We ran r2SCAN on BaMgPdZn2 (No. 44) and found that its imaginary dielectric function ε_2 (interband only) at 3 eV is 6.6 and its imaginary dielectric function ε_2 (interband only) at 5 eV is 2.8.